First-principles data

| compound | symmetry | system | theory | remark | result |
|---|---|---|---|---|---|
| cubic Lu2O3 | - | missing O atom | r2SCAN with HSE06 band edges | - | zero-phonon line energy E_ZPL for capture of a hole by the defect with charge +1 2.79 eV; mean phonon energy ħω for hole capture at q = +1 43 meV |
| Ca4Si2O7F2 | P21/c | N atom occupying an O lattice site, site 4e at 0.44 0.23 0.62 | r2SCAN with HSE06 band edges | further charges may be stable | no-phonon line energy for electron trapping by the defect in charge state 0 3.88 eV; Franck–Condon shift for electron capture at charge 0 1.40 eV; average vibrational quantum for electron capture by a centre of charge 0 77 meV; lower bound to the Huang-Rhys S factor for electron capture at a centre in charge state 0 18.2; PL peak position for radiative electron capture by the 0 charge state 2.48 eV |
| La4N2Se3 | C2/c | native N interstitial | r2SCAN+rVV10 with HSE06 band edges | further charges may be stable | zero-phonon line energy E_ZPL for capture of a hole by the defect with charge 0 1.32 eV; relaxation energy for hole capture in charge state 0 0.93 eV; mean phonon energy ħω for hole capture at q = 0 50 meV; classical NMP hole-capture barrier (initial charge state 0) 0.04 eV |
| chalcopyrite CuGaSe2 | I-42d | missing Se atom | DD-RSH-CAM | - | zero-phonon line energy E_ZPL for capture of a hole by the defect with charge -1 1.62 eV; relaxation energy for hole capture in charge state -1 0.65 eV; free-to-bound emission peak (radiative hole capture, initial q = -1) 0.97 eV; luminescence band width at 300 K for capture of a hole by the defect with charge -1 0.44 eV |
| yttrium molybdenum oxide (Y2Mo3O12) | Pba2 | N atom occupying an O lattice site, site 4c at 0.01 0.37 0.43 | r2SCAN with HSE06 band edges | - | no-phonon line energy for electron trapping by the defect in charge state 0 2.69 eV; Franck–Condon shift for electron capture at charge 0 1.02 eV; average vibrational quantum for electron capture by a centre of charge 0 71 meV; lower bound to the Huang-Rhys S factor for electron capture at a centre in charge state 0 14.3; classical activation energy for non-radiative electron capture by a centre of charge 0 0.68 eV; PL peak position for radiative electron capture by the 0 charge state 1.67 eV |
| Cu2HfSe3 | C2/m | Nb on Hf's site | r2SCAN with HSE06 band edges | - | no-phonon line energy for electron trapping by the defect in charge state +1 0.65 eV; Franck–Condon shift for electron capture at charge +1 0.15 eV; average vibrational quantum for electron capture by a centre of charge +1 22 meV; lower bound to the Huang-Rhys S factor for electron capture at a centre in charge state +1 6.6; classical activation energy for non-radiative electron capture by a centre of charge +1 0.42 eV; PL peak position for radiative electron capture by the +1 charge state 0.50 eV |
| C2H9BKN | P21/c | Si on N's site | r2SCAN+rVV10 with HSE06 band edges | - | zero-phonon line energy E_ZPL for capture of a hole by the defect with charge -1 3.64 eV |
| barium strontium gold oxide (BaSr4Au2O8) | I4/mmm | native O interstitial | r2SCAN with HSE06 band edges | - | zero-phonon line energy E_ZPL for capture of a hole by the defect with charge -2 1.71 eV |